DFT results

compound & symmetry & case & observed & theory & remark & result \\
\hline
ScCu₄P₂ & #166 & - & - & r2SCAN & - & energy above the ground-state hull 62 meV per atom; cohesive energy Ec 4.26 eV per atom; density of states at the Fermi level 0.18 per eV per atom; bare Sommerfeld coefficient 2.87 mJ/(mol K²); crystallographic density Dx 6.40 g/cm3 \\
Sr₆BiO₈ & #225 & - & - & r2SCAN & - & energy above the ground-state hull 34 meV per atom; cohesive energy Ec 5.01 eV per atom; density of states at the Fermi level 0.20 per eV per atom; bare Sommerfeld coefficient 6.9 mJ/(mol K²); crystallographic density Dx 5.33 g/cm3; formation enthalpy with spin-orbit coupling -2.594 eV per atom \\
WC-type niobium mononitride (NbN) & - & at 7.5 GPa & NbN (cubic, Fm-3m) at ambient pressure: linear thermal expansion coefficient 10.1 10⁻⁶/K (293 to 1273 K); NbN (fcc, Fm-3m) at ambient pressure: linear thermal expansion coefficient 10.1 10⁻⁶/K; NbN (phase not stated) at ambient pressure: heat capacity 10.41 cal/(mol K) (293 K) & r2SCAN & - & lowest ω_opt(Γ) (< 0 if imaginary) 539.3 cm⁻¹; average linear CTE at 300 K 3.752 ppm/K; α⊥c(300 K) 3.917 ppm/K; linear thermal expansion coefficient parallel to the c axis at 300 K 3.423 ppm/K; Grüneisen parameter at 300 K 1.459; molar heat capacity at constant pressure and 300 K 35.98 J/(mol K) \\
CrMn₃Ga₂C₂ & #156 & - & - & r2SCAN & - & energy above the ground-state hull 7 meV per atom; cohesive energy Ec 4.41 eV per atom; density of states at the Fermi level 0.33 per eV per atom; bare Sommerfeld coefficient 6.16 mJ/(mol K²); crystallographic density Dx 6.90 g/cm3 \\
YAgGa & #44 & - & - & r2SCAN & - & energy above the ground-state hull 0.0 meV per atom; cohesive energy Ec 3.85 eV per atom; density of states at the Fermi level 0.37 per eV per atom; bare Sommerfeld coefficient 2.61 mJ/(mol K²); crystallographic density Dx 7.06 g/cm3 \\
Li₄GeO₄ (lithium orthogermanate) & #63 & - & - & r2SCAN, quasi-harmonic to first order, at constant pressure, with the electrons' part, if any & - & constant-pressure heat capacity Cp at 300 K computed with the r2SCAN functional 162.0 J/(mol K) \\
Eu₃TcO₆ & #148 & - & - & r2SCAN & - & energy above the ground-state hull 0.0 meV per atom; cohesive energy Ec 5.81 eV per atom; density of states at the Fermi level 1.09 per eV per atom; bare Sommerfeld coefficient 25.8 mJ/(mol K²); crystallographic density Dx 7.22 g/cm3 \\
PrCoGa₂ & #65 & - & - & r2SCAN+DMFT at 600 K with a fixed double counting & 4f levels left out & share of the density of states projected onto magnetic ions at the poorer gap edge in dynamical mean-field theory (0 if there is no gap or a wide band sets it) 0.00 %; electronic heat capacity coefficient by DMFT 10.0 mJ/(mol K²) \\
Ti₃GeN₂ & #194 & temperature: 300 & - & PET-MAD, anharmonic (SCPH), at 300 K, on a structure that the potential relaxed and DFT didn't & - & V(300 K) from SCPH with an ML potential 11.77 Å3/atom; lattice vibrational entropy at T = 300 K (SCPH, ML force field) 117.6 J/(mol K) \\
CaLaCo & C2/m & - & - & r2SCAN+rVV10 & - & energy above the ground-state hull 121 meV per atom; cohesive energy Ec 3.73 eV per atom; density of states at the Fermi level 0.77 per eV per atom; bare Sommerfeld coefficient 5.46 mJ/(mol K²); crystallographic density Dx 4.47 g/cm3 \\
amorphous Si71Sr19La10 oxide & - & - & - & r2SCAN+rVV10 & a learned potential made the glass & phonon entropy Sph (T = 300 K) 2.07 k_B per atom; zero-point vibrational energy 91.3 meV per atom \\
IrNi₂Sb₆ & #162 & (101̄0) facet, 11.5 Å film & - & PBEsol+DMFT & - & γel 12.753 mJ/(mol K²) \\
CaNi₂In₂ & #129 & - & - & r2SCAN & - & energy above the ground-state hull 115 meV per atom; cohesive energy Ec 3.48 eV per atom; density of states at the Fermi level 0.56 per eV per atom; bare Sommerfeld coefficient 6.55 mJ/(mol K²); crystallographic density Dx 6.44 g/cm3 \\
ZrPdSn & #216 & - & - & r2SCAN & - & heat capacity at constant volume (50 K) 21.6 J/(mol K); heat capacity at constant volume (100 K) 50.4 J/(mol K); heat capacity at constant volume (200 K) 67.2 J/(mol K); heat capacity at constant volume (298 K) 71.4 J/(mol K); heat capacity at constant volume (600 K) 73.8 J/(mol K); heat capacity at constant volume (1000 K) 74.4 J/(mol K) \\
KYCu2O4 & P4/mmm & - & - & r2SCAN & - & vib. entropy (50 K) 9.6 J/(mol K); vib. entropy (100 K) 44.0 J/(mol K); vib. entropy (200 K) 120.0 J/(mol K); vib. entropy (298 K) 182.4 J/(mol K); vib. entropy (600 K) 308.0 J/(mol K); vib. entropy (1000 K) 407.2 J/(mol K) \\
NbNi₂Se₃ & #11 & - & - & r2SCAN+rVV10 & - & energy above the ground-state hull 19 meV per atom; cohesive energy Ec 4.74 eV per atom; density of states at the Fermi level 0.59 per eV per atom; bare Sommerfeld coefficient 8.34 mJ/(mol K²); crystallographic density Dx 6.45 g/cm3 \\
CoTh₂I₂ & #12 & - & - & r2SCAN+rVV10 & - & energy above the ground-state hull 0.0 meV per atom; cohesive energy Ec 5.01 eV per atom; density of states at the Fermi level 0.43 per eV per atom; bare Sommerfeld coefficient 5.05 mJ/(mol K²); crystallographic density Dx 8.08 g/cm3; formation enthalpy with spin-orbit coupling -0.883 eV per atom \\
La₃Ni₂Ag₂Si₄ & #71 & - & - & r2SCAN & - & energy above the ground-state hull 41 meV per atom; cohesive energy Ec 4.80 eV per atom; density of states at the Fermi level 0.66 per eV per atom; bare Sommerfeld coefficient 17.3 mJ/(mol K²); crystallographic density Dx 6.46 g/cm3 \\
Co₂Pt₃NiCuAu & #2 & - & - & PBEsol+DMFT & - & γel 170.08 mJ/(mol K²) \\
LaSe3 & Cmcm & - & - & r2SCAN+rVV10 & - & energy above the ground-state hull 85 meV per atom; cohesive energy Ec 4.53 eV per atom; density of states at the Fermi level 0.18 per eV per atom; bare Sommerfeld coefficient 1.68 mJ/(mol K²); crystallographic density Dx 6.14 g/cm3 \\
RhTh₄Se₂S & #10 & - & - & r2SCAN+rVV10 & - & energy above the ground-state hull 5 meV per atom; cohesive energy Ec 6.60 eV per atom; density of states at the Fermi level 0.60 per eV per atom; bare Sommerfeld coefficient 11.36 mJ/(mol K²); crystallographic density Dx 9.89 g/cm3; formation enthalpy with spin-orbit coupling -1.632 eV per atom \\
Ba₂Au₃ZnIn₄ & #115 & - & - & r2SCAN & - & energy above the ground-state hull 28 meV per atom; cohesive energy Ec 3.13 eV per atom; density of states at the Fermi level 0.53 per eV per atom; bare Sommerfeld coefficient 12.5 mJ/(mol K²); crystallographic density Dx 8.82 g/cm3; formation enthalpy with spin-orbit coupling -0.595 eV per atom \\
K₂ZnGe₂O₆ & #20 & - & - & r2SCAN & - & heat capacity at constant volume (50 K) 57 J/(mol K); heat capacity at constant volume (100 K) 116 J/(mol K); heat capacity at constant volume (200 K) 179 J/(mol K); heat capacity at constant volume (298 K) 213 J/(mol K); heat capacity at constant volume (600 K) 254 J/(mol K); heat capacity at constant volume (1000 K) 266 J/(mol K) \\
Ba6Cd2In & Fmmm & - & - & r2SCAN & - & energy above the ground-state hull 6 meV per atom; cohesive energy Ec 2.18 eV per atom; density of states at the Fermi level 0.83 per eV per atom; bare Sommerfeld coefficient 17.64 mJ/(mol K²); crystallographic density Dx 4.50 g/cm3 \\